First-principles data

compound & space group & method & result \\
\hline
NbHfB2 & Amm2 & MACE-MPA-0 (machine-learned potential) & volume of the unit cell 97.16 Å³; number of formula units Z 2 \\
β-FeB & Pnma & PET-OMat-S (machine-learned potential) & volume of the unit cell 63.75 Å³; number of formula units Z 4; volume per atom 7.969 Å³ \\
CsEuSiS4 & P2_12_12_1 & r2SCAN+rVV10 & volume of the unit cell (Z = 4) 767.5 Å³ \\
RbPdCrF6 & P4/nmm & r2SCAN+U & volume of the unit cell (18 atoms) 276.3 Å³ \\
O3-lithium cobalt oxide & - & PBEsol & volume of the unit cell (hexagonal axes, 12 atoms) 94.69 Å³ \\
Zr2Ti2CoIrSi4 & C222 & BEEF-vdW & volume of the unit cell (Z = 2) 315.7 Å³ \\
Ag5Zn3 & Cmmm & r²SCAN & volume of the unit cell 256.9 Å³; number of formula units Z 2 \\
C8H10 & P2_1/c & r2SCAN+rVV10 & volume of the unit cell 604.1 Å³; number of atoms in the cell 72; volume per atom 8.390 Å³ \\
BaNiAu11 & C2/m & r²SCAN & volume of the unit cell 497.4 Å³; number of formula units Z 2; volume per atom 19.13 Å³ \\
AgPdV2S4 & P-3m1 & r²SCAN & volume of the unit cell 133.2 Å³; number of atoms in the cell 8 \\
BaRa2Sc3Si3H3 & R3 & rMS-RPBEl & volume of the unit cell (hexagonal axes) 932.9 Å³; number of formula units Z 3 \\
Hf2Zr2Al2Si & Cmmm & r²SCAN & volume of the unit cell (Z = 2) 261.8 Å³; volume per atom 18.70 Å³ \\
Sb2Se3S & Cm & r2SCAN+D3(BJ) & volume of the unit cell 639.0 Å³; number of atoms in the cell 24; volume per atom 26.63 Å³ \\
BaSrAlSbO6 & F-43m & r²SCAN & volume of the unit cell 488.4 Å³; number of atoms in the cell 40 \\
La2InSi2 & C2/m & PET-OMAD-S (machine-learned potential) & volume of the unit cell 495.7 Å³; number of atoms in the cell 20 \\
K2TiTeO6 & P-31c & r2SCAN+rVV10 & volume of the unit cell 290.0 Å³; number of atoms in the cell 20; volume per atom 14.50 Å³ \\
La2NiO4 & Fmmm & vdW-DF-cx & volume of the unit cell 366.9 Å³; number of atoms in the cell 28 \\
C30H36Br2N2O4 & P-1 & r2SCAN+D4 & volume of the unit cell (Z = 1) 687.6 Å³ \\
HgZnTe2 & P-4m2 & PBEsol & volume of the unit cell (4 atoms) 124.2 Å³ \\
NbCoB2 & Pnma & PBEsol & volume of the unit cell (Z = 4) 149.9 Å³; volume per atom 9.371 Å³ \\
AsSCl & P2_1/m & MACE-MPA-0+D3(BJ) (machine-learned potential) & volume of the unit cell (6 atoms) 146.3 Å³ \\
Sb2(SO4)3 & P21/c & r²SCAN & volume of the unit cell 1014 Å³; number of atoms in the cell 68 \\
AlGaO3 & R3c & SevenNet-l3i5 (machine-learned potential) & volume of the unit cell (hexagonal axes, 30 atoms) 281.3 Å³; volume per atom 9.376 Å³ \\
B2 RuGa & - & PET-MAD-S 1.6 (machine-learned potential) & volume of the unit cell (2 atoms) 26.95 Å³ \\
Ag2BiGeO5 & P4/nmm & r2SCAN+rVV10 & volume of the unit cell (18 atoms) 261.9 Å³ \\
CoNiPAs & Pmm2 & r²SCAN & volume of the unit cell (8 atoms) 103.1 Å³ \\
Ir2Au & Fd-3m & HSE06 & volume of the unit cell (24 atoms) 391.9 Å³ \\
Cd4HgS2TeSe2 & Cm & PET-OMAD-S (machine-learned potential) & volume of the unit cell 558.1 Å³; number of formula units Z 2 \\
Bi4S3Te3 & R3m & PBE+D3(BJ) & volume of the unit cell (hexagonal axes, 30 atoms) 874.8 Å³ \\
GaCr3S6 & P3m1 & r²SCAN & volume of the unit cell 737.6 Å³; number of formula units Z 4; volume per atom 18.44 Å³ \\
Mg3SSe2 & I-4m2 & PBEsol & volume of the unit cell 298.6 Å³; number of formula units Z 2 \\
La2FeInO6 & C2/m & r2SCAN+U & volume of the unit cell (20 atoms) 263.2 Å³; volume per atom 13.16 Å³ \\